First-principles data

* V2TaC (space group #20): DFT (r2SCAN) volume of the unit cell 205.1 Å³, number of atoms in the cell 16
* VAgP2Se6 (space group #1): r²SCAN+rVV10 volume of the unit cell 235.0 Å³, number of atoms in the cell 10
* Cs3AuTe (space group P63/mmc): DFT-PBEsol volume of the unit cell (10 atoms) 605.7 Å³, volume per atom 60.57 Å³
* Al2Ga2YGd (space group #187): DFT (r2SCAN) volume of the unit cell (Z = 1) 130.0 Å³, volume per atom 21.67 Å³
* MnHgBr6 (space group #12): r²SCAN+rVV10 volume of the unit cell (Z = 2) 450.6 Å³
* GdC2 (space group I4/mmm): DFT (r2SCAN) volume of the unit cell (6 atoms) 86.88 Å³
* Sn2HfGeO8 (space group #65): MACE-MPA-0 (machine-learned potential) volume of the unit cell 284.9 Å³, number of formula units Z 2
* Cu4YLaSi4 (space group #65): DFT-PBEsol volume of the unit cell 318.6 Å³, number of formula units Z 2